Calculated properties

Ba2 Mg3 Sc1 Sn4 [P4̄m2] by r2SCAN meta-GGA => bare Drude plasma energy 3.90 eV, minimum unscreened plasma energy over polarizations 0.98 eV, lowest volume plasmon energy E_p 11.15 eV, solar absorptance α_s (opaque) 50 %, T_lum (film thickness 10 nm) 27 %, hyperbolic window width 0.74 eV
Ge4 Se9 [Pca2₁] by r2SCAN and r2SCAN+rVV10 => static relative permittivity 8.1
Li2Pd2Cd2InSn [P-4m2] by r2SCAN meta-GGA => CIE 1976 lightness 74, a* (CIELAB colour) 6, b* value -9, chroma C* 11
Al1 B8 Nb1 Sc2 [P6/mmm] by r2SCAN meta-GGA => mean Bader effective charge Q_B of Sc 1.54 e, mean Bader effective charge Q_B of Nb 1.45 e, mean Bader effective charge Q_B of Al 2.37 e, mean Bader effective charge Q_B of B -0.86 e
As4 Hg1 In4 Se1 [R3m], with the lattice vectors of HgIn₄As₄S by r2SCAN meta-GGA (remark: without LO-TO splitting) => highest optical phonon frequency at Γ 232 1/cm
Ga1 Gd2 Sn1 [Amm2] by r2SCAN meta-GGA => V/N 26.4 Å^3/atom
Br2 Ca3 O4 Si1 [P1̄], electron transport by HSE06 + spin-orbit coupling => thermopower at 600 K for a doping level of 1e+18 cm⁻³ -461 μV K⁻¹, thermopower at 600 K for a doping level of 1e+19 cm⁻³ -266 μV K⁻¹, thermopower at 600 K for a doping level of 1e+20 cm⁻³ -106 μV K⁻¹
Al2 Se4 Sr1 [Cccm], hole-type charge carriers by r2SCAN + spin-orbit coupling => thermopower at 300 K for a doping level of 1e+18 cm⁻³ 623 μV K⁻¹, thermopower at 300 K for a doping level of 1e+19 cm⁻³ 426 μV K⁻¹, thermopower at 300 K for a doping level of 1e+20 cm⁻³ 233 μV K⁻¹, thermopower at 300 K for a doping level of 1e+21 cm⁻³ 71 μV K⁻¹
Al1 Mg14 Zr1 [Amm2] by r2SCAN meta-GGA => D(E_F) 0.46 per eV per atom
KNa2GaO3 [Pnma] by r2SCAN meta-GGA => highest phonon frequency ω_max 762 1/cm, highest long-wavelength LO phonon frequency ω_LO 762 1/cm, centroid of the phonon DOS 273 1/cm, T_D derived from the average phonon frequency 524 K, largest phonon band gap 194 1/cm, zero-point energy 50.8 meV per atom
Pm-3m NdZn(100) on Pnma Sb2S3(100) by r2SCAN+rVV10 with HSE06 band edges (remark: this method failed a lab check: a barrier's change between two metals on one substrate; 4f levels left out) => electron Schottky barrier 0.484 eV, hole Schottky barrier 1.30 eV
Al6 Ba1 Co2 Ga3 [P6/mmm] by r2SCAN meta-GGA => Ba 5d PDOS at E_F (states/eV/Ba atom) 0.16, Co 3d PDOS at E_F (states/eV/Co atom) 0.21, Ga 4s PDOS at E_F (states/eV/Ga atom) 0.033, Ga 4p PDOS at E_F (states/eV/Ga atom) 0.067, Al 3p PDOS at E_F (states/eV/Al atom) 0.11
a-SiO₂/Nb₃Rh interface by r2SCAN with HSE06 band edges (remark: a learned potential made the glass; doubtful) => hole Schottky barrier 5.181 eV
Cl2 F4 Pd1 Rb2 [I4/mmm] by r2SCAN meta-GGA => effective mass of electrons in the (001) plane 2.6 m0, electron effective mass m_e* along the c direction 0.32 m0
F6 Hg1 Mg2 [P4₂/mnm], (1 1 0) face by r2SCAN meta-GGA => CO adsorption energy with the functional used in this calculation -0.44 eV
C2 O1 Ti3 [C2/m] by r2SCAN meta-GGA (remark: metallic, and in good metals electrons carry most of the heat) => electronic contribution to the thermal conductivity at 300 K (Wiedemann–Franz law) 42 W m-1 K-1, Pugh's ductility index (B/G) 1.43, P-wave velocity V_P 9.75 km/s, shear-wave speed c_s 5.86 km/s, average sound velocity 6.48 km/s, Debye temperature (Θ_D) 896 K, κ_min 2.6 W m-1 K-1
NbVIrPt [Pmmm] by r2SCAN meta-GGA => reflectivity at 450 nm 57 %, reflectivity at 550 nm 60 %, reflectivity at 633 nm 58 %, reflectivity at 650 nm 58 %
Sr3ZnNb2O9 [P-3m1] by r2SCAN meta-GGA => ΔH_f -3.00 eV/atom
Be1 K1 P1 [P6₃/mmc] by DFT (PBEsol) (remark: doubtful) => average high-frequency dielectric constant 6.500, average lattice thermal conductivity at 300 K 14.44 W m-1 K-1, phonon thermal conductivity perpendicular to the c-axis at 300 K 19.13 W m-1 K-1, c-axis lattice thermal conductivity at 300 K 5.058 W m-1 K-1, κ_l,avg (300 K, no isotope scattering) 14.68 W m-1 K-1, directionally averaged long-wavelength refractive index 2.550
Br2 Cl2 K2 Pd1 [Cmmm] by r2SCAN + spin-orbit coupling => valence-band spin splitting Δ_v 0.00 meV, k-linear spin-splitting coefficient of the valence band 0.00 eV Å, conduction-band spin splitting 0.00 meV, conduction-band spin-splitting coefficient α 0.00 eV Å
Al4 Ba3 Pt4 [Cmcm] by r2SCAN meta-GGA => C11 94.1 GPa, C12 49.2 GPa, C13 58.2 GPa, C22 108 GPa, C23 42.1 GPa, C33 85.1 GPa
K2 Te1 [Fm3̄m], native potassium interstitial by HSE06 hybrid DFT => trap level E_t − E_v (0/+) 2.85 eV, trap depth E_c − E_t (0/+) 0.14 eV
Mg2 N3 Nb1 [C2/c] by r2SCAN meta-GGA => energy separation between the two highest valence bands 0.39 eV
Al2 In3 P2 Sb3 [R3m] by PET-OMat-S (machine-learned potential) => C44 23.23 GPa, Poisson's ratio (Voigt–Reuss–Hill average) 0.276, Vickers hardness (empirical model) 3.838 GPa, isotropic aggregate V_P 4.226 km/s, transverse elastic wave velocity in the polycrystal 2.350 km/s, Θ_D (elastic) 251.3 K